Calculated properties

1. orthorhombic Ga2Sr3GeSi [#44]: DFT-r2SCAN energy above hull 0.0 meV/atom, cohesive energy 3.44 eV/atom, states at Fermi level 0.27 per eV per atom, unenhanced Sommerfeld coefficient 4.41 mJ/(mol K²), density 4.39 g/cm³
2. ZrNbCo [Fddd]: DFT-r2SCAN energy above hull 117 meV/atom, cohesive energy 5.71 eV/atom, states at Fermi level 0.97 per eV per atom, unenhanced Sommerfeld coefficient 6.87 mJ/(mol K²), density 8.10 g/cm³
3. orthorhombic AuTaZr2 [#47]: DFT-r2SCAN energy above hull 87 meV/atom, cohesive energy 5.94 eV/atom, states at Fermi level 0.82 per eV per atom, unenhanced Sommerfeld coefficient 7.76 mJ/(mol K²), density 11.59 g/cm³, formation energy with spin-orbit coupling -0.273 eV/atom
4. cubic CuIrCoTa [#216]: DFT-r2SCAN energy above hull 66 meV/atom, cohesive energy 6.18 eV/atom, states at Fermi level 0.41 per eV per atom, unenhanced Sommerfeld coefficient 3.88 mJ/(mol K²), density 15.02 g/cm³, formation energy with spin-orbit coupling -0.263 eV/atom
5. monoclinic RhFeP6 [#12]: DFT-r2SCAN energy above hull 44 meV/atom, cohesive energy 4.28 eV/atom, states at Fermi level 0.08 per eV per atom, unenhanced Sommerfeld coefficient 1.52 mJ/(mol K²), density 4.65 g/cm³
6. monoclinic Ag4AsSe3 [#9]: DFT-r2SCAN energy above hull 90 meV/atom, cohesive energy 2.79 eV/atom, states at Fermi level 0.18 per eV per atom, unenhanced Sommerfeld coefficient 3.36 mJ/(mol K²), density 6.54 g/cm³
7. hexagonal Ga6HfSc2 [#191]: DFT-r2SCAN energy above hull 47 meV/atom, cohesive energy 4.03 eV/atom, states at Fermi level 0.29 per eV per atom, unenhanced Sommerfeld coefficient 6.12 mJ/(mol K²), density 7.35 g/cm³, formation energy with spin-orbit coupling -0.536 eV/atom
8. tetragonal NiMnV6 [#123]: DFT-r2SCAN energy above hull 63 meV/atom, cohesive energy 4.57 eV/atom, states at Fermi level 0.75 per eV per atom, unenhanced Sommerfeld coefficient 14.08 mJ/(mol K²), density 6.90 g/cm³
9. hexagonal GaNi2Y [#194]: DFT-r2SCAN energy above hull 11 meV/atom, cohesive energy 4.62 eV/atom, states at Fermi level 0.53 per eV per atom, unenhanced Sommerfeld coefficient 5.00 mJ/(mol K²), density 7.02 g/cm³
10. tetragonal Ru2FeTa [#123]: DFT-r2SCAN energy above hull 26 meV/atom, cohesive energy 6.59 eV/atom, states at Fermi level 0.29 per eV per atom, unenhanced Sommerfeld coefficient 2.76 mJ/(mol K²), density 12.51 g/cm³, formation energy with spin-orbit coupling -0.291 eV/atom
11. monoclinic Pu2MnN2Te2 [#12]: DFT-r2SCAN energy above hull 0.0 meV/atom, cohesive energy 4.69 eV/atom, states at Fermi level 0.34 per eV per atom, unenhanced Sommerfeld coefficient 5.67 mJ/(mol K²), density 9.57 g/cm³, formation energy with spin-orbit coupling -1.304 eV/atom
12. orthorhombic Ir5RhTi2 [#38]: DFT-r2SCAN energy above hull 48 meV/atom, cohesive energy 7.02 eV/atom, states at Fermi level 0.70 per eV per atom, unenhanced Sommerfeld coefficient 13.28 mJ/(mol K²), density 16.87 g/cm³, formation energy with spin-orbit coupling -0.715 eV/atom